Compound & Space group & Theory & Calculated minimum vertical gap of the isolated monolayer minus its band gap [eV] & Monolayer ionization potential [eV] & Vacuum level offset ΔE$_{vac}$ between the two sides of an isolated layer [eV] & Calculated band gap shift of the free-standing single layer relative to the bulk [eV] & Total magnetic moment per area of an isolated single layer [μB per nm²] \\
\hline
Sr3Fe2O5Br2 & I4/mmm & r²SCAN+U+rVV10 & 0.02 & 6.43 & 0.00 & 0.00 & 0 \\